DFT results

formula	symmetry	functional	current-weighted carrier mean free path ℓ (300 K) [nm]	current spin polarisation magnitude abs(P) [%]
FeIr₄	I4/m	DFT (PBEsol)	4.0	0.0